* orthorhombic In₂Pt₃Rh (space group No. 26): r²SCAN states at the Fermi level per eV per atom of its element (Rh 4d) 1.14, states at the Fermi level per eV per atom of its element (Pt 5d) 0.51, states at the Fermi level per eV per atom of its element (In 5s) 0.078, states at the Fermi level per eV per atom of its element (In 5p) 0.19
* monoclinic PdNi₈Co₂ (space group No. 12): r²SCAN states at the Fermi level 0.99 per eV per atom